{"compound": "Sc2P3N7", "space_group": "P-421m, No. 113", "method": "r²SCAN", "Pugh's ratio B/G": 1.66, "speed of sound (longitudinal) [km/s]": 9.73, "v_t [km/s]": 5.63, "average sound velocity [km/s]": 6.25, "Θ_D [K]": 852, "minimum lattice thermal conductivity [W/m·K]": 2.5}
{"compound": "CaPt4Zn8", "space_group": "I4/mmm, No. 139", "method": "r²SCAN", "remark": "metallic, and in good metals electrons carry most of the heat", "Pugh's ratio B/G": 2.67, "speed of sound (longitudinal) [km/s]": 4.18, "v_t [km/s]": 2.09, "average sound velocity [km/s]": 2.34, "Θ_D [K]": 277, "minimum lattice thermal conductivity [W/m·K]": 0.73}
{"compound": "Y6PtAg5", "space_group": "Cmmm, No. 65", "method": "r²SCAN", "remark": "metallic, and in good metals electrons carry most of the heat", "Pugh's ratio B/G": 2.60, "speed of sound (longitudinal) [km/s]": 3.98, "v_t [km/s]": 2.01, "average sound velocity [km/s]": 2.25, "Θ_D [K]": 234, "minimum lattice thermal conductivity [W/m·K]": 0.54}
{"compound": "V12MnGe3", "space_group": "Pmmm, No. 47", "method": "r²SCAN", "remark": "metallic, and in good metals electrons carry most of the heat", "Pugh's ratio B/G": 1.94, "speed of sound (longitudinal) [km/s]": 6.59, "v_t [km/s]": 3.64, "average sound velocity [km/s]": 4.06, "Θ_D [K]": 512, "minimum lattice thermal conductivity [W/m·K]": 1.4}
{"compound": "NiMnSe4", "space_group": "P2/m, No. 10", "method": "r²SCAN+rVV10", "remark": "metallic, and in good metals electrons carry most of the heat", "Pugh's ratio B/G": 2.19, "speed of sound (longitudinal) [km/s]": 3.53, "v_t [km/s]": 1.88, "average sound velocity [km/s]": 2.10, "Θ_D [K]": 232, "minimum lattice thermal conductivity [W/m·K]": 0.56}
{"compound": "perovskite neodymium manganite", "method": "r²SCAN+U", "Pugh's ratio B/G": 2.20, "speed of sound (longitudinal) [km/s]": 5.99, "v_t [km/s]": 3.18, "average sound velocity [km/s]": 3.56, "Θ_D [K]": 462, "minimum lattice thermal conductivity [W/m·K]": 1.3}
{"compound": "La3Fe2O10", "space_group": "C2/m", "method": "r²SCAN+U", "remark": "metallic, and in good metals electrons carry most of the heat", "Pugh's ratio B/G": 2.66, "speed of sound (longitudinal) [km/s]": 5.60, "v_t [km/s]": 2.80, "average sound velocity [km/s]": 3.14, "Θ_D [K]": 400, "minimum lattice thermal conductivity [W/m·K]": 1.1}
{"compound": "RbK2Ag3Bi2", "space_group": "R-3m, No. 166", "method": "r²SCAN+rVV10", "Pugh's ratio B/G": 1.80, "speed of sound (longitudinal) [km/s]": 2.55, "v_t [km/s]": 1.44, "average sound velocity [km/s]": 1.60, "Θ_D [K]": 151, "minimum lattice thermal conductivity [W/m·K]": 0.30}
{"compound": "BaSrAuIn", "space_group": "Amm2", "method": "r²SCAN", "remark": "metallic, and in good metals electrons carry most of the heat", "Pugh's ratio B/G": 2.45, "speed of sound (longitudinal) [km/s]": 2.50, "v_t [km/s]": 1.29, "average sound velocity [km/s]": 1.44, "Θ_D [K]": 130, "minimum lattice thermal conductivity [W/m·K]": 0.26}
{"compound": "Ag6InGa8", "space_group": "R-3", "method": "r²SCAN", "remark": "metallic, and in good metals electrons carry most of the heat", "Pugh's ratio B/G": 5.73, "speed of sound (longitudinal) [km/s]": 3.34, "v_t [km/s]": 1.26, "average sound velocity [km/s]": 1.43, "Θ_D [K]": 161, "minimum lattice thermal conductivity [W/m·K]": 0.47}
{"compound": "quaternary Heusler CrFeCoGa", "method": "r²SCAN", "remark": "metallic, and in good metals electrons carry most of the heat", "Pugh's ratio B/G": 1.56, "speed of sound (longitudinal) [km/s]": 5.49, "v_t [km/s]": 3.23, "average sound velocity [km/s]": 3.58, "Θ_D [K]": 465, "minimum lattice thermal conductivity [W/m·K]": 1.3}
{"compound": "C15H11N3O3", "space_group": "Cc, No. 9", "method": "r²SCAN+rVV10", "Pugh's ratio B/G": 2.26, "speed of sound (longitudinal) [km/s]": 3.94, "v_t [km/s]": 2.08, "average sound velocity [km/s]": 2.32, "Θ_D [K]": 325, "minimum lattice thermal conductivity [W/m·K]": 1.0}
{"compound": "Ag4Au4Sn", "space_group": "I4/mmm, No. 139", "method": "r²SCAN", "remark": "metallic, and in good metals electrons carry most of the heat", "Pugh's ratio B/G": 5.37, "speed of sound (longitudinal) [km/s]": 3.23, "v_t [km/s]": 1.25, "average sound velocity [km/s]": 1.42, "Θ_D [K]": 161, "minimum lattice thermal conductivity [W/m·K]": 0.46}
{"compound": "CrRh5Ir2", "space_group": "I4/mmm, No. 139", "method": "r²SCAN", "remark": "metallic, and in good metals electrons carry most of the heat", "Pugh's ratio B/G": 1.60, "speed of sound (longitudinal) [km/s]": 5.91, "v_t [km/s]": 3.45, "average sound velocity [km/s]": 3.83, "Θ_D [K]": 475, "minimum lattice thermal conductivity [W/m·K]": 1.2}
{"compound": "NH4HF2", "space_group": "Pmna", "method": "r²SCAN+rVV10", "Pugh's ratio B/G": 2.56, "speed of sound (longitudinal) [km/s]": 5.25, "v_t [km/s]": 2.66, "average sound velocity [km/s]": 2.98, "Θ_D [K]": 456, "minimum lattice thermal conductivity [W/m·K]": 1.6}
{"compound": "Fr3Fe2Cl8", "space_group": "C2/m, No. 12", "method": "r²SCAN+U+rVV10", "remark": "metallic, and in good metals electrons carry most of the heat", "Pugh's ratio B/G": 2.58, "speed of sound (longitudinal) [km/s]": 2.49, "v_t [km/s]": 1.26, "average sound velocity [km/s]": 1.41, "Θ_D [K]": 131, "minimum lattice thermal conductivity [W/m·K]": 0.27}